Simulation summary

r²SCAN run on orthorhombic K2SiN2 (space group Ibam, no. 72) finished: formation energy = -0.7 eV atom⁻¹
r2SCAN+rVV10 run on tetragonal C8H24MnN2Se10Sn4 (space group I-4, no. 82) finished: formation energy = -0.3 eV atom⁻¹
r2SCANh run on triclinic Be8Cd8Ge16SbP31 (space group P1, no. 1) finished: formation energy = -0.2 eV atom⁻¹
r2SCAN+U run on monoclinic Li3Ni2SbO6 (space group C2/m, no. 12) finished: formation energy = -1.8 eV atom⁻¹
r²SCAN run on monoclinic Ir2AuCu21 (space group P2/m, no. 10) finished: formation energy = 0.0 eV atom⁻¹
rev-vdW-DF2 run on orthorhombic HfBi (space group Cmcm, no. 63) finished: formation energy = -0.2 eV atom⁻¹
r²SCAN run on monoclinic VPd5Pt4 (space group C2/m, no. 12) finished: formation energy = -0.2 eV atom⁻¹
r²SCAN run on rhombohedral Mn3FeSe6 (space group R3, no. 146) finished: formation energy = -0.6 eV atom⁻¹